r²SCAN predicts that Li2PtGa in P63/mmc, No. 194 has a crystallographic density Dx of 7.37 g/cm3, a cohesive energy of 3.54 eV/atom and a DOS at EF of 0.33 per eV per atom.